DFT results

At the r²SCAN level, Al3RhY10 (No. 194) shows a S_vib(50 K) of 73 J/(mol K), a S_vib(100 K) of 213 J/(mol K), a S_vib(200 K) of 417 J/(mol K), a S_vib(298 K) of 549 J/(mol K), a S_vib(600 K) of 788 J/(mol K) and a S_vib(1000 K) of 966 J/(mol K).

At the PET-MAD, harmonic, at constant volume, on a structure that the potential relaxed and DFT didn't level, Al2MoO5 (P21/c) shows a MLIP harmonic CV(298 K) of 138.4 J/(mol K).